DFT results

compound  functional  remark  barrier height ΦBn [eV]  barrier height ΦBp [eV]
GaN(000-1) covered by Ca2N  r²SCAN with HSE06 band edges  this method failed its lab check  3.04  0.11